Calculated properties

LiCa3Ga3 [C2/m] was studied in DFT (PBEsol), where its unit cell volume (Z = 4) equals 675.4 Å³.
tetragonal AgNi$_{5}$Se [P4/mmm] was studied in SevenNet-0 (machine-learned potential), where its cell volume V equals 88.70 Å³ and its number of formula units Z equals 1.
Within SevenNet-0+D3(BJ) (machine-learned potential), HgZn5S4Se2 [Cm] is found to have a unit cell volume (24 atoms) of 515.9 Å³.
Within PET-OMAD-S (machine-learned potential), orthorhombic Pb$_{3}$Mg$_{2}$S$_{3}$Se$_{2}$ [Imm2] is found to have a unit-cell volume of 473.6 Å³ and a number of formula units Z of 2.
Within DFT (r2SCAN), hexagonal Nb$_{2}$Mg$_{4}$S$_{9}$ [P6$_{3}$/m] is found to have a unit cell volume (Z = 2) of 617.9 Å³.
Within GAM, cubic gallium selenide [Fm$\bar{3}$m] is found to have a volume of the unit cell of 187.8 Å³ and a number of atoms in the cell of 8.
Within MACE-MPA-0 (machine-learned potential), orthorhombic zirconium silicate [Cmmm] is found to have a unit cell volume of 126.6 Å³ and a number of formula units Z of 2.
trigonal NiAg$_{2}$ [P$\bar{3}$m1] was studied in DFT (r2SCAN), where its volume of the unit cell equals 45.03 Å³ and its number of atoms in the cell equals 3.
rhombohedral strontium nitride chloride [R$\bar{3}$m] was studied in r²SCAN+rVV10, where its unit-cell volume (hexagonal axes, Z = 3) equals 272.0 Å³.
Within DFT (r2SCAN), LaCoIr [C2/m] is found to have a unit-cell volume (Z = 4) of 217.3 Å³ and a volume per atom of 18.11 Å³.
Within PBE+D3(BJ), corundum-type gallium oxide is found to have a conventional cell volume (hexagonal axes, Z = 6) of 301.4 Å³.
Within DFT-LDA, rhombohedral LaB$_{2}$C [R$\bar{3}$m] is found to have a unit cell volume (hexagonal axes, Z = 9) of 443.6 Å³ and a volume per atom of 12.32 Å³.
Within r²SCAN+U, cubic VNiK$_{2}$F$_{6}$ [Fm$\bar{3}$m] is found to have a conventional cell volume of 540.0 Å³ and a number of formula units Z of 4.
cubic NbScCa$_{2}$O$_{6}$ [Fm$\bar{3}$m] was studied in N12, where its volume of the conventional unit cell equals 501.5 Å³ and its number of atoms in the cell equals 40.
Within DFT (PBEsol), tetragonal LiKS [P4/nmm] is found to have a unit cell volume of 126.1 Å³ and a number of atoms in the cell of 6.
trigonal MoTlLiF$_{6}$ [P312] was studied in DFT (PBEsol), where its unit cell volume (Z = 1) equals 148.6 Å³.
triclinic MnCd$_{2}$TlBr$_{8}$ [P$\bar{1}$] was studied in r²SCAN+U+rVV10, where its cell volume (Z = 1) equals 368.3 Å³ and its volume per atom equals 30.69 Å³.
Within DFT (r2SCAN), orthorhombic Zn$_{9}$Ni$_{2}$Zr$_{3}$ [Immm] is found to have a conventional cell volume (Z = 2) of 424.8 Å³.
CO2 [Cmce] was studied in rev-vdW-DF2, where its unit cell volume (Z = 4) equals 170.7 Å³ and its volume per atom equals 14.22 Å³.
tetragonal PtRhUSi$_{2}$ [P4/nmm] was studied in DFT (r2SCAN), where its volume of the unit cell equals 170.4 Å³, its number of atoms in the cell equals 10 and its volume per atom equals 17.04 Å³.
trigonal NbTaZn$_{4}$O$_{9}$ [P3c1] was studied in DFT (r2SCAN), where its unit-cell volume equals 329.4 Å³ and its number of formula units Z equals 2.
Ca5Ti2N6 [Cm] was studied in DFT (r2SCAN), where its unit cell volume (26 atoms) equals 407.7 Å³.
tetragonal InAlN$_{2}$ [P4/mmm] was studied in hybrid DFT (HSE06), where its unit cell volume equals 42.56 Å³ and its number of formula units Z equals 1.
Within DFT (PBEsol), LaTiO2S [P4/mmm] is found to have a cell volume of 73.84 Å³ and a number of formula units Z of 1.
Within DFT (r2SCAN), orthorhombic potassium [Cmcm] is found to have a cell volume V of 614.2 Å³ and a number of atoms in the cell of 8.
monoclinic ordered Sn$_{0.25}$Si$_{0.25}$Ge$_{0.5}$ [Pm] was studied in PET-OMAD-S (machine-learned potential), where its conventional cell volume (12 atoms) equals 294.5 Å³ and its volume per atom equals 24.55 Å³.
hexagonal Ti$_{2}$ZrB$_{6}$ [P6/mmm] was studied in DFT (r2SCAN), where its cell volume equals 82.44 Å³ and its number of formula units Z equals 1.
trigonal boron monosulfide [P$\bar{3}$m1] was studied in DFT-LDA, where its volume of the unit cell (Z = 2) equals 54.06 Å³.
trigonal In$_{2}$PAs [P3m1] was studied in PBE+D3, where its unit cell volume equals 108.9 Å³, its number of formula units Z equals 1 and its volume per atom equals 27.23 Å³.
Within DFT (PBE), orthorhombic IrCr [Pmma] is found to have a volume of the conventional unit cell of 52.32 Å³ and a number of formula units Z of 2.
GaAlN2 [Pmc21] was studied in MACE-MPA-0 (machine-learned potential), where its conventional cell volume equals 89.47 Å³ and its number of atoms in the cell equals 8.
tetragonal BiYBa [I4/mmm] was studied in DFT (r2SCAN), where its unit-cell volume equals 455.1 Å³ and its number of formula units Z equals 4.